DFT results

| formula | symmetry | method | colour CIELAB (L*) | colour CIELAB (a*) | colour CIELAB (b*) | colour CIELAB (C*) |
|---|---|---|---|---|---|---|
| Hf3Rh2Au3 | #189 | r2SCAN | 74 | 8 | 2 | 8 |